Computed values

Q: What does GGA-PBEsol give for CsSbCl6 [R-3] (-2.4% biaxial strain in the (0001) plane)?
A: The softest optical mode frequency at q = 0 (negative if unstable) is 42.47 cm^-1, the ⟨ε∞⟩ is 3.274, the direction-averaged n(0) is 1.810 and the optical birefringence (extraordinary minus ordinary) is 0.022.

Task: estimate the r²SCAN result for HgSn8Zn3 [Pm-3m].
Answer: softest optical mode frequency at q = 0 (negative if unstable) 33.15 cm^-1

Q: What does PET-OMat-S+D3(BJ) (machine-learned potential) give for In7GaN5As3 [P3m1]?
A: The softest optical mode frequency at q = 0 (negative if unstable) is 12.49 cm^-1.

Task: estimate the SevenNet-0 (machine-learned potential) result for Pb2AlTaO6 [Fm-3m].
Answer: softest optical mode frequency at q = 0 (negative if unstable) -38.17 cm^-1

Task: estimate the EAM (force field) result for Fe6PdPt [Fm-3m].
Answer: softest optical mode frequency at q = 0 (negative if unstable) 72.99 cm^-1

Q: What does DFT-LDA give for L12 Pt3Ti?
A: The softest optical mode frequency at q = 0 (negative if unstable) is 106.7 cm^-1.

Q: What does vdW-DF3-opt2 give for Br2ClRb3 [P-3m1]?
A: The softest optical mode frequency at q = 0 (negative if unstable) is 51.66 cm^-1.

Task: estimate the r²SCAN result for LiSScTe [Cc].
Answer: softest optical mode frequency at q = 0 (negative if unstable) 59.70 cm^-1, ⟨ε∞⟩ 5.099 and direction-averaged n(0) 2.258

Q: What does GGA-PBEsol give for AuCuSn [I4/mmm] (uniaxial [110] strain of +1.5%)?
A: The softest optical mode frequency at q = 0 (negative if unstable) is 33.03 cm^-1.

Q: What does HSE give for Ag4PtSn [C2/m]?
A: The softest optical mode frequency at q = 0 (negative if unstable) is 58.33 cm^-1.

Task: estimate the PET-OMAD-S (machine-learned potential) result for AlGa2In2Sb5 [I-4m2].
Answer: softest optical mode frequency at q = 0 (negative if unstable) 36.65 cm^-1

Task: estimate the SevenNet-l3i5 (machine-learned potential) result for L12 CrPd3 [Pm-3m] (remark: not the ground state).
Answer: softest optical mode frequency at q = 0 (negative if unstable) 88.35 cm^-1